Computed values

According to Boltzmann equation in the hybrid HSE06, cavoite (V₃CaO₇) (remark: without scattering by spins) has a max-to-min anisotropy ratio of the phonon thermal conductivity at 300 K from HSE06 BTE calculations of 3.10, a LTC in the most thermally resistive direction at 300 K from the phonon Boltzmann equation at the HSE06 level of 2.13 W/(m·K), a mean phonon thermal conductivity at 300 K from Boltzmann transport with the HSE06 hybrid functional of 4.97 W/(m·K) and an orientation-averaged phonon thermal conductivity at 300 K for a crystallite size of 50 nm, calculated with the HSE06 hybrid functional of 3.2 W/(m·K).